Computed values

| crystal | symmetry | theory | holes' deformation potential [eV] |
|---|---|---|---|
| MgCd3Se4 | P-43m | strained cells' levels (r²SCAN, without spin-orbit coupling) | 1.1 |